First-principles data

Q: What does r2SCAN meta-GGA give for SiO2 (space group #14)?
A: The effective mass of electrons at an angle of 9° to the normal of the (100) plane is 0.54 m₀, the electron effective mass along the b axis is 0.54 m₀ and the conduction-band effective mass at 9° from the c axis is 0.55 m₀.
In the lab, SiO2 (amorphous) shows an electron mass of 0.5 m_e (film, tunnelling effective mass, thermally grown thin oxide, Fowler-Nordheim tunnelling).